Computed values

| Formula | Space group | System | Method | Average coefficient of linear thermal expansion between 300 K and 1600 K from MD simulations using a universal machine-learning potential [ppm/°C] |
|---|---|---|---|---|
| Al₄B₆O₁₅ | No. 146 | temperature: 1600 | PET-MAD, by classical dynamics | 8.5 |